{"formula": "Sr2Ti6O11N2", "sg": "No. 8", "xc": "r2SCAN meta-GGA", "bulk modulus [GPa]": 141}
{"formula": "NaZn2GaSe4", "sg": "No. 121", "xc": "r2SCAN meta-GGA", "lattice thermal conductivity in its best direction at 300 K by the Boltzmann equation in r2SCAN [W/(m K)]": 3.47, "rise in the lattice thermal conductivity in r2SCAN at 300 K with one isotope of each element [%]": 1.7}
{"formula": "Fm-3m Pt(111) on P63mc PbI2(0001) [4H polytype]", "xc": "r²SCAN+rVV10", "shortest distance across [Å]": 2.74, "interface dipole [eV]": 1.19}
{"formula": "NiPt", "sg": "No. 10", "xc": "EAM (force field)", "volume [Å³/atom]": 13}
{"formula": "Li3SbTe4", "sg": "Cmmm", "xc": "r²SCAN-L", "density of states within about 0.2 eV of the Fermi level [states/eV per atom]": 0.225}
{"formula": "TiNb3C3", "sg": "No. 221", "xc": "DFT (PBEsol)", "volume [Å³/atom]": 12}
{"formula": "CuZnF4", "sg": "No. 82", "xc": "r2SCAN meta-GGA", "energy above hull [meV/atom]": 148, "cohesive energy [eV/atom]": 3.54, "density [g/cm³]": 3.90}
{"formula": "(100) LaScF6 surface", "sg": "No. 225", "case": "outermost layer F, subsurface LaScF4", "xc": "r2SCAN meta-GGA", "filled surface states above valence top [eV]": 1.35, "tensile surface stress averaged over directions [N/m]": 0.0}
{"formula": "Pnma LaInO3(001) on Pa-3 PtAs2(110)", "xc": "r²SCAN+rVV10 with HSE06 band edges", "valence offset (film less substrate) [eV]": -1.85}
{"formula": "Hf2V3Ga4", "sg": "No. 14", "xc": "r2SCAN meta-GGA", "field gradient Vzz (Hf) [×10²¹ V/m²]": -6.00, "field gradient's asymmetry (Hf)": 0.60, "quadrupole coupling size (Hf) [MHz]": 489, "highest NQR line (Hf) [MHz]": 101}
{"formula": "Rb24Cd7SnI40", "sg": "I-4m2", "xc": "HSEsol", "formation energy [eV/atom]": -1.3}
{"formula": "tetradymite-type Bi2Te2Se", "sg": "R-3m", "case": "F on Te's site", "xc": "HSE06 hybrid DFT", "remark": "further charges may be stable", "transition level above valence band (+1/0) [eV]": 0.71, "transition level below conduction band (+1/0) [eV]": 0.00}
{"formula": "Ba4Nb2O9", "sg": "P-3m1", "xc": "r2SCAN meta-GGA", "hole mass (in the ab plane) [m_e]": 2.3, "hole mass (along c) [m_e]": 27}
{"formula": "In2Ga2STe3", "sg": "No. 156", "xc": "r²SCAN+D3(BJ)", "lattice constant a [Å]": 4.085, "lattice constant c [Å]": 17.01, "density [g/cm³]": 5.297, "mean distance to the nearest neighbour [Å]": 2.615, "shortest distance from Ga to its first shell of neighbours [Å]": 2.426, "longest distance from Ga to its first shell of neighbours [Å]": 2.669}
{"formula": "MgAu6Zn2", "sg": "No. 164", "xc": "r2SCAN meta-GGA", "formation energy [eV/atom]": -0.2}
{"formula": "Ta3Nb3As3Sb2P", "sg": "No. 5", "case": "-1.5% biaxial strain parallel to (001)", "xc": "DFT (PBEsol)", "energy relative to the unstrained cell [meV/atom]": 10.39, "mean in-plane stress, positive in tension [GPa]": -6.329}